Simulation summary

- tetragonal Pd15Zn4Sb (P4/mmm, No. 123): DFT (r2SCAN) mean interband ε2 from 800 to 2500 nm 51
- monoclinic Sr2Rh2As (C2/c, No. 15): DFT (r2SCAN) mean interband ε2 from 800 to 2500 nm 27
- tetragonal AcPtAl4Si2 (P4/mmm, No. 123): DFT (r2SCAN) mean interband ε2 from 800 to 2500 nm 23
- tetragonal Zr2IrGe2 (P4/mbm, No. 127): DFT (r2SCAN) mean interband ε2 from 800 to 2500 nm 19
- rhombohedral Ta2GaC (R3m, No. 160): DFT (r2SCAN) mean interband ε2 from 800 to 2500 nm 17
- ZrNiPdAl5 (I4mm): DFT (r2SCAN) mean interband ε2 from 800 to 2500 nm 29
- orthorhombic Sc4NSe3 (Cmmm, No. 65): DFT (r2SCAN) mean interband ε2 from 800 to 2500 nm 19
- orthorhombic Ti3W2MoB4 (Amm2, No. 38): DFT (r2SCAN) mean interband ε2 from 800 to 2500 nm 31
- LaScP (P4/nmm): DFT (r2SCAN) mean interband ε2 from 800 to 2500 nm 22
- orthorhombic Mg2RhAu5 (Pbam, No. 55): DFT (r2SCAN) mean interband ε2 from 800 to 2500 nm 54
- tetragonal Ta4WMn (P4/mmm, No. 123): DFT (r2SCAN) mean interband ε2 from 800 to 2500 nm 31
- Ti2NbGe2 (P4/mbm): DFT (r2SCAN) mean interband ε2 from 800 to 2500 nm 34
- trigonal CaPt6B4 (P-3m1, No. 164): DFT (r2SCAN) mean interband ε2 from 800 to 2500 nm 17
- tetragonal Y2AuSi2 (P4/mbm, No. 127): DFT (r2SCAN) mean interband ε2 from 800 to 2500 nm 21
- tetragonal SrLaIr4Ge4 (P4/mmm, No. 123): DFT (r2SCAN) mean interband ε2 from 800 to 2500 nm 16
- tetragonal CuGeAs2 (I-42d, No. 122): DFT (r2SCAN) mean interband ε2 from 800 to 2500 nm 15
- hexagonal YAuIn (P-62m, No. 189): DFT (r2SCAN) mean interband ε2 from 800 to 2500 nm 27
- tetragonal La2AgZn3Ge4 (P-4m2, No. 115): DFT (r2SCAN) mean interband ε2 from 800 to 2500 nm 30
- orthorhombic Sc3CSb (Cmmm, No. 65): DFT (r2SCAN) mean interband ε2 from 800 to 2500 nm 18
- tetragonal Zr8Sb (I4/mmm, No. 139): DFT (r2SCAN) mean interband ε2 from 800 to 2500 nm 57
- Ca3HfZr2As6 (C2/m): DFT (r2SCAN) mean interband ε2 from 800 to 2500 nm 11
- monoclinic La3Pt2P4 (C2/m, No. 12): DFT (r2SCAN) mean interband ε2 from 800 to 2500 nm 25